Within HISS, the (110) surface plane of PdRu4Si5 (P4/mmm) (film thickness 4.1 Å) is found to have a work function of 4.82 eV. PdBa2TeO6 (C2/m) was studied in r2SCAN, where its net moment equals 0.00 μB/atom. Within r2SCAN, Mg4Nb2O9 (P-3c1) (at 300 K) is found to have a lattice thermal conductivity (a) of 7.4 W/(m K), a lattice thermal conductivity (b) of 7.4 W/(m K) and a lattice thermal conductivity (c) of 7.9 W/(m K). Within r2SCAN, GaPtRh2Sc4 (R-3m) is found to have a states at the Fermi level of 0.47 per eV per atom. Within r2SCAN, Ba5Ta4O15 (P-3m1) is found to have an electron Frohlich coupling of 3.52, an electron polaron binding of 228 meV, a hole Frohlich coupling of 5.01, a hole polaron binding of 332 meV and a mean longitudinal polar phonon of 62 meV. Ga2AuZr2 (C2/m) was studied in r2SCAN, where its energy of formation equals -0.67 eV/atom. Within r2SCAN, with independent particles, Cu2BaSb2 (P4/nmm) is found to have a film's extinction coefficient k at 365 nm of 2.60 and a film's refractive index n at 365 nm of 2.46. Electrons in the conduction band of ScAsS3 (Pnma) was studied in HSE06 + SOC, where its Seebeck coefficient at 900 K (doping 1e+18 per cm³) equals -666 μV/K, its Seebeck coefficient at 900 K (doping 1e+19 per cm³) equals -467 μV/K, its Seebeck coefficient at 900 K (doping 1e+20 per cm³) equals -266 μV/K and its Seebeck coefficient at 900 K (doping 1e+21 per cm³) equals -52 μV/K. A B-site vacancy (VB) in PbNaB5O9 (P21/c) (site 4e, (x, y, z) = (0.41, 0.56, 0.13), μ limit with the lowest defect E_form) was studied in r2SCAN with HSE06 band edges, where its formation energy with Fermi level in mid gap equals 3.08 eV. The (001) surface plane of scheelite WCaO4 was studied in r2SCAN, where its surface ionization energy equals 7.87 eV. Within r2SCAN, PtPd4Sr (Cmmm) is found to have a computed band gap with spin-orbit coupling of 0.00 eV. Within r2SCAN with HSE06 band edges, an O-site vacancy (VO) in InN3O9 (Cc) (Wyckoff position 4a at (0.52, 0.47, 0.71), chemical potentials set by the host's decomposition phases) (remark: further charges may be stable) is found to have a formation energy with Fermi level at valence band top (charge +1) of -0.09 eV and a formation energy with Fermi level at valence band top (charge 0) of 0.92 eV.